crystal, space group, theory, remark, result
monoclinic Sr8RhPdAu2, P2/m, r²SCAN, -, stiffness coefficient c44 13.2 GPa; stiffness coefficient c55 15.5 GPa; stiffness coefficient c66 9.0 GPa; stiffness coefficient c15 -0.4 GPa; stiffness coefficient c25 0.3 GPa; stiffness coefficient c35 1.6 GPa
Y6C2N, C2/m, r²SCAN+rVV10, -, stiffness coefficient c11 88.6 GPa; stiffness coefficient c12 43.2 GPa; stiffness coefficient c13 69.4 GPa; stiffness coefficient c22 164 GPa; stiffness coefficient c23 30.6 GPa; stiffness coefficient c33 111 GPa
tetragonal Ca2RuRh3Si4, P-4m2, r²SCAN, -, stiffness coefficient c11 245 GPa; stiffness coefficient c12 107 GPa; stiffness coefficient c13 73.4 GPa; stiffness coefficient c33 182 GPa; stiffness coefficient c44 74.2 GPa; stiffness coefficient c66 122 GPa
monoclinic ZrSnO4, C2/c, r²SCAN, -, stiffness coefficient c46 -3.3 GPa
monoclinic Ca2Au3Zn, Cm, r²SCAN, -, stiffness coefficient c44 23.7 GPa; stiffness coefficient c55 26.6 GPa; stiffness coefficient c66 23.5 GPa; stiffness coefficient c15 6.8 GPa; stiffness coefficient c25 19.0 GPa; stiffness coefficient c35 6.8 GPa
C14H14N4O4, P-1, r²SCAN+rVV10, -, stiffness coefficient c45 9.9 GPa; stiffness coefficient c46 -10.9 GPa; stiffness coefficient c56 -17.8 GPa
cubic ZrCoNiAl, F-43m, r²SCAN, -, stiffness coefficient c11 254 GPa; stiffness coefficient c12 110 GPa; stiffness coefficient c44 103 GPa
orthorhombic Mg3CrN4, Pmn2_1, r²SCAN, -, stiffness coefficient c44 67.1 GPa; stiffness coefficient c55 71.6 GPa; stiffness coefficient c66 54.6 GPa
trigonal NiTiWO6, P-31c, r²SCAN+U, -, stiffness coefficient c11 348 GPa; stiffness coefficient c12 155 GPa; stiffness coefficient c13 80.9 GPa; stiffness coefficient c33 197 GPa; stiffness coefficient c44 66.6 GPa; stiffness coefficient c15 -5.9 GPa
Y3Mg3CuAuGa, P-6, r²SCAN, -, stiffness coefficient c11 102 GPa; stiffness coefficient c12 40.4 GPa; stiffness coefficient c13 59.9 GPa; stiffness coefficient c33 88.0 GPa; stiffness coefficient c44 56.9 GPa
monoclinic KTl5Br6, C2/m, r²SCAN+rVV10, -, stiffness coefficient c44 15.7 GPa; stiffness coefficient c55 15.8 GPa; stiffness coefficient c66 8.9 GPa; stiffness coefficient c15 -9.5 GPa; stiffness coefficient c25 9.6 GPa; stiffness coefficient c35 0.1 GPa
rhombohedral Bi2MnPdO6, R3, r²SCAN+U, -, stiffness coefficient c11 196 GPa; stiffness coefficient c12 120 GPa; stiffness coefficient c13 66.9 GPa; stiffness coefficient c33 131 GPa; stiffness coefficient c44 53.0 GPa; stiffness coefficient c14 4.0 GPa
triclinic potassium plumbite, P-1, r²SCAN, -, stiffness coefficient c45 -0.4 GPa; stiffness coefficient c46 0.2 GPa; stiffness coefficient c56 0.3 GPa
orthorhombic SrAgSi2, Cmcm, r²SCAN, -, stiffness coefficient c11 113 GPa; stiffness coefficient c12 41.3 GPa; stiffness coefficient c13 32.0 GPa; stiffness coefficient c22 154 GPa; stiffness coefficient c23 48.7 GPa; stiffness coefficient c33 126 GPa
orthorhombic HfMoSi, Pnma, r²SCAN, -, stiffness coefficient c44 134 GPa; stiffness coefficient c55 112 GPa; stiffness coefficient c66 147 GPa
CuMgGe2O6, C2/c, r²SCAN, elastically unstable, stiffness coefficient c46 37.5 GPa
Ba3YB9O18, P63/m, r²SCAN, -, stiffness coefficient c11 157 GPa; stiffness coefficient c12 56.6 GPa; stiffness coefficient c13 27.8 GPa; stiffness coefficient c33 56.5 GPa; stiffness coefficient c44 18.4 GPa
NiSc7I12, R-3, r²SCAN+rVV10, -, stiffness coefficient c15 0.8 GPa
monoclinic HfTi2Te4, C2/m, r²SCAN+rVV10, -, stiffness coefficient c46 6.2 GPa
rhombohedral Sc2InP, R-3m, r²SCAN, -, stiffness coefficient c11 129 GPa; stiffness coefficient c12 39.9 GPa; stiffness coefficient c13 47.2 GPa; stiffness coefficient c33 130 GPa; stiffness coefficient c44 48.4 GPa; stiffness coefficient c14 21.7 GPa
FeTiO3, P1, r²SCAN+U, -, stiffness coefficient c24 8.2 GPa; stiffness coefficient c25 4.8 GPa; stiffness coefficient c26 3.1 GPa; stiffness coefficient c34 4.6 GPa; stiffness coefficient c35 -3.6 GPa; stiffness coefficient c36 2.0 GPa
orthorhombic TiIrZn2, Pmmn, r²SCAN, -, stiffness coefficient c44 79.7 GPa; stiffness coefficient c55 61.6 GPa; stiffness coefficient c66 67.8 GPa
tetragonal BaBi2Al4O12, I4/m, r²SCAN, -, stiffness coefficient c11 186 GPa; stiffness coefficient c12 136 GPa; stiffness coefficient c13 85.8 GPa; stiffness coefficient c33 329 GPa; stiffness coefficient c44 84.9 GPa; stiffness coefficient c66 68.2 GPa
tetragonal V3PdPt12, P4/mmm, r²SCAN, -, stiffness coefficient c11 354 GPa; stiffness coefficient c12 203 GPa; stiffness coefficient c13 197 GPa; stiffness coefficient c33 352 GPa; stiffness coefficient c44 112 GPa; stiffness coefficient c66 136 GPa
Sc2MnRh3, P-3m1, r²SCAN, -, stiffness coefficient c11 253 GPa; stiffness coefficient c12 111 GPa; stiffness coefficient c13 106 GPa; stiffness coefficient c33 260 GPa; stiffness coefficient c44 69.1 GPa; stiffness coefficient c14 2.0 GPa
monoclinic Mg2NiIrO6, P2_1/c, r²SCAN+U, -, stiffness coefficient c46 -0.1 GPa
La2Pt4Ga3Ge, P-4m2, r²SCAN, elastically unstable, stiffness coefficient c11 179 GPa; stiffness coefficient c12 76.0 GPa; stiffness coefficient c13 127 GPa; stiffness coefficient c33 165 GPa; stiffness coefficient c44 40.6 GPa; stiffness coefficient c66 -5.8 GPa
tetragonal Sr2YPd4Ga3, P-4m2, r²SCAN, -, stiffness coefficient c11 93.0 GPa; stiffness coefficient c12 64.0 GPa; stiffness coefficient c13 66.9 GPa; stiffness coefficient c33 113 GPa; stiffness coefficient c44 21.3 GPa; stiffness coefficient c66 26.8 GPa
PdCu4, P42/m, r²SCAN, -, stiffness coefficient c11 221 GPa; stiffness coefficient c12 126 GPa; stiffness coefficient c13 153 GPa; stiffness coefficient c33 201 GPa; stiffness coefficient c44 81.0 GPa; stiffness coefficient c66 61.8 GPa
orthorhombic Mg8AuZn2, Immm, r²SCAN, -, stiffness coefficient c11 97.2 GPa; stiffness coefficient c12 45.9 GPa; stiffness coefficient c13 13.0 GPa; stiffness coefficient c22 68.3 GPa; stiffness coefficient c23 53.0 GPa; stiffness coefficient c33 89.5 GPa
hexagonal ScAl2B6, P6/mmm, r²SCAN, -, stiffness coefficient c11 548 GPa; stiffness coefficient c12 106 GPa; stiffness coefficient c13 25.3 GPa; stiffness coefficient c33 397 GPa; stiffness coefficient c44 83.1 GPa
tetragonal CaMg2In9, P4/mmm, r²SCAN, -, stiffness coefficient c11 60.7 GPa; stiffness coefficient c12 34.3 GPa; stiffness coefficient c13 36.4 GPa; stiffness coefficient c33 61.4 GPa; stiffness coefficient c44 11.7 GPa; stiffness coefficient c66 14.9 GPa